First-principles data

When rhombohedral Ru3Co2Al5 (R-3m) is calculated with LAK, the cell volume V (hexagonal axes, 30 atoms) is 385.4 Å³.
When hexagonal MgV4AlC2 (P-6m2) is calculated with HSE, the cell volume V (Z = 1) is 98.20 Å³.
We ran HSE on trigonal Li3Sr2NbP4 (P-3m1) and found that its unit cell volume (20 atoms) is 441.6 Å³ and its volume per atom is 22.08 Å³.
When MoNi5 (P4/mmm) is calculated with r²SCAN, the cell volume V is 68.18 Å³, the number of formula units Z is 1 and the volume per atom is 11.36 Å³.
We ran SevenNet-l3i5 (machine-learned potential) on monoclinic Sc3Se2P2 (C2/m) and found that its volume of the unit cell (Z = 2) is 306.5 Å³.
We ran GGA-PBEsol on Al2B2P3Sb (R3m) and found that its cell volume (hexagonal axes) is 422.5 Å³ and its number of atoms in the cell is 24.
We ran r²SCAN on cubic calcium magnesium tungstate (Fm-3m) and found that its unit cell volume is 473.5 Å³, its number of formula units Z is 4 and its volume per atom is 11.84 Å³.
When orthorhombic InHBr (Immm) is calculated with DFT-LDA, the unit cell volume is 273.2 Å³ and the number of atoms in the cell is 12.
When rhombohedral Zr2VCr (R-3m) is calculated with MACE-MPA-0 (machine-learned potential), the unit-cell volume (hexagonal axes, 24 atoms) is 431.5 Å³ and the volume per atom is 17.98 Å³.
We ran MACE-MPA-0 (machine-learned potential) on tetragonal AuCu (I4_1/amd) and found that its unit cell volume (Z = 4) is 122.0 Å³ and its volume per atom is 15.25 Å³.
We ran MS0 on PdCu2Sn2 (P-6m2) and found that its unit-cell volume is 87.51 Å³ and its number of formula units Z is 1.
We ran PET-OMat-S (machine-learned potential) on LiCa2RuO6 (I4/m) and found that its unit-cell volume is 227.0 Å³, its number of atoms in the cell is 20 and its volume per atom is 11.35 Å³.
We ran r²SCAN+U on TiTaO4 (I41md) and found that its conventional cell volume (24 atoms) is 274.3 Å³ and its volume per atom is 11.43 Å³.
When rhombohedral NiMn (R-3m) is calculated with MEAM (force field), the unit cell volume (hexagonal axes) is 140.4 Å³ and the number of formula units Z is 6.
We ran rSCAN on zinc-blende hafnium(IV) carbide and found that its cell volume V is 127.0 Å³, its number of formula units Z is 4 and its volume per atom is 15.88 Å³.
When L10 FeCo (P4/mmm) is calculated with GGA-PBEsol, the cell volume is 21.90 Å³ and the number of atoms in the cell is 2.
We ran rVV10 on pyrite-type palladium disulfide (Pa-3) and found that its unit-cell volume is 217.7 Å³ and its number of atoms in the cell is 12.
We ran GGA-PBEsol on monoclinic Ca2HfSnO6 (C2/m) and found that its unit cell volume (20 atoms) is 252.5 Å³.
When cubic K2RuSbO6 (P23) is calculated with r²SCAN, the cell volume V is 871.8 Å³ and the number of formula units Z is 6.
We ran r²SCAN+rVV10 on rhombohedral TaNS (R-3m) and found that its unit-cell volume (hexagonal axes, Z = 6) is 278.8 Å³ and its volume per atom is 15.49 Å³.
We ran r²SCAN on tetragonal NiZr2N2 (I4/mmm) and found that its cell volume V is 120.7 Å³ and its number of atoms in the cell is 10.
When tetragonal ordered SrMg0.5Zn0.5 (P4mm) is calculated with r²SCAN+SOC, the volume of the unit cell (4 atoms) is 134.9 Å³ and the volume per atom is 33.73 Å³.
We ran GGA-PBEsol on orthorhombic Co8InGaAl6 (Fmmm) and found that its unit cell volume is 750.3 Å³ and its number of formula units Z is 4.
We ran r²SCAN on orthorhombic IrAsS3 (Pnma) and found that its unit-cell volume is 896.4 Å³, its number of formula units Z is 8 and its volume per atom is 22.41 Å³.